First-principles data

Within G0W0@HSE06, NiTeO3 (R-3) (start: HSE06) is found to have a bandgap from single-shot GW on top of HSE06 of 4.98 eV, a spin-conserving E_g^dir (G0W0/HSE06) of 5.00 eV, a spin splitting of the conduction band edge (HSE06+G0W0) of 0.00 eV and a splitting between majority- and minority-spin valence band edges in HSE06-based G0W0 of 0.00 eV.
Within r2SCAN+rVV10, Ba2GaN (barium gallium nitride) (Pnma) is found to have an ε″ (interband, 0.5 eV) of 42, an ε″ (interband, 0.75 eV) of 24, an ε″ (interband, 1 eV) of 15, an ε″ (interband, 1.25 eV) of 5.6, an ε″ (interband, 1.5 eV) of 3.2 and an ε″ (interband, 2 eV) of 6.4.
Within r²SCAN, Y6CuS4 (yttrium copper sulfide) (Cmcm) is found to have a colour parameter L* of 74, an a* coordinate in CIELAB color space of 6, a b* (CIELAB color) of 20 and a C* of 21.
Fe3CoPd12 intermetallic (P4/mmm) was studied in r²SCAN, where its minimum iron–palladium bond distance d_min equals 2.71 Å and its minimum cobalt–palladium bond distance d_min equals 2.72 Å.
Within HSE06+BSE, TlSnBr3 (thallium tin bromide) (R-3) (in the unit cell of TlSnCl3) is found to have a binding energy of the first direct exciton of 0.458 eV and an index of refraction n at a wavelength of 589 nm accounting for electron-hole attraction of 2.833.
Within HSE, KTbPdO3 (potassium terbium palladium oxide) (C2/m) (remark: 4f moments left out) is found to have a magnetization M of 0.00 Bohr magnetons per atom.
An Al vacancy (VAl) in CuZn2AlS4 (copper zinc aluminum sulfide) (I-42m) (optimal growth conditions for forming the defect) was studied in r2SCAN with HSE06 band edges, where its defect formation energy at the valence band maximum (q = +2) equals 2.16 eV, its defect formation energy at the valence band maximum (q = 0) equals 2.42 eV, its defect formation energy at the valence band maximum (q = -2) equals 4.62 eV and its defect formation energy at the valence band maximum (q = -3) equals 6.69 eV.
LiGaGe3P4 (P2_1/m) was studied in HSE, where its theoretical smallest direct gap equals 0.71 eV.
Within r²SCAN, L12 Mg3In is found to have a V/N of 22.2 Å^3/atom.
A Tl substitutional on Pb (TlPb) in rock-salt PbTe (Fm-3m) was studied in r2SCAN+rVV10 with HSE06 band edges (remark: further charges may be stable), where its unpaired-electron count n_unp at a net charge of 0 equals 1 and its unpaired-electron count n_unp at a net charge of -1 equals 0.00.
Within r²SCAN, ZrInAl2 intermetallic (P4/mmm) is found to have a ⟨ε_2^inter⟩ (800–2500 nm) of 23.
Within GGA-PBEsol, a (100) surface slab of BiAlO3 (bismuth aluminum oxide) (with a thickness of about 8 Å, orientation given in the ordered crystal's own axes) is found to have a unit-cell parameter a of 5.324 Å, a lattice constant b of 7.545 Å, a mean nearest-neighbour distance of 1.954 Å and a z_max − z_min of the atomic positions of 7.443 Å.
HgAsP (P3m1) was studied in GGA-PBEsol, where its V/N equals 23.1 Å^3/atom.
Rb4TlAc3O8 (R-3m) was studied in r²SCAN, where its ⟨V_Bader⟩(Rb) equals 25.5 Å^3, its ⟨V_Bader⟩(Tl) equals 19.2 Å^3, its ⟨V_Bader⟩(Ac) equals 22.4 Å^3 and its ⟨V_Bader⟩(O) equals 17.1 Å^3.
CrRuAs2 (Pmn21) was studied in r²SCAN, where its elastic tensor component C44 equals 104 GPa, its elastic tensor component C55 equals 60.5 GPa and its elastic tensor component C66 equals 106 GPa.
Within r²SCAN, BaAu2SnSeS3 (P1) (remark: doubtful: it includes the strain energy of another functional's geometry) is found to have a formation energy of -0.87 eV/atom.